Computed values

Within MACE-MPA-0 (machine-learned potential), Sr3Al2Si2 (space group Immm) is found to have a cell volume of 386.4 Å³ and a number of formula units Z of 2.

Within PET-OMat-S+D3(BJ) (machine-learned potential), zircon-type hafnium(IV) silicate is found to have a cell volume (24 atoms) of 259.5 Å³.

fluorite-type cobalt disilicide (space group Fm-3m) was studied in DFT-r2SCAN, where its volume of the unit cell (Z = 4) equals 150.1 Å³.

CrGa₄ (space group Im-3m) was studied in DFT (LDA), where its unit cell volume (10 atoms) equals 169.6 Å³.

In₃GaAs₃P (space group P4/mmm) was studied in PET-OMat-S (machine-learned potential), where its conventional cell volume equals 177.3 Å³ and its number of atoms in the cell equals 8.

theta-Ni2Si (space group P63/mmc) was studied in GFN1-xTB (tight binding), where its unit cell volume equals 76.23 Å³, its number of atoms in the cell equals 6 and its volume per atom equals 12.70 Å³.

Within r2SCAN+rVV10, KV₂Te₂ (space group I4/mmm) is found to have a conventional cell volume of 254.9 Å³ and a number of atoms in the cell of 10.

Within DFT-r2SCAN, PrTcAl (space group Imma) is found to have a cell volume (Z = 4) of 240.8 Å³.